DFT results

Crystal  Space group  Method  Result
CeAu2Br6  C2/c  r2SCAN+rVV10  unit-cell volume 1136 Å³; number of atoms in the cell 36
TaPd8  I4/mmm  AM05  unit-cell volume 263.5 Å³; number of formula units Z 2; volume per atom 14.64 Å³
Na2PdF3Cl  Amm2  SevenNet-0 (machine-learned potential)  unit-cell volume 224.6 Å³; number of formula units Z 2
K4ZnAsP  R3m  r²SCAN  unit-cell volume (hexagonal axes, 21 atoms) 740.8 Å³
Y2Zr2O7  Fd-3m  r²SCAN  unit-cell volume 1155 Å³; number of formula units Z 8
SnCGeSi5  Pmm2  rev-vdW-DF2  unit-cell volume (Z = 1) 155.1 Å³
CePt  Cmcm  GGA-PBEsol  unit-cell volume (Z = 4) 179.6 Å³; volume per atom 22.44 Å³
Mg2SSe  Pmmn  GGA-PBEsol  unit-cell volume 150.2 Å³; number of formula units Z 2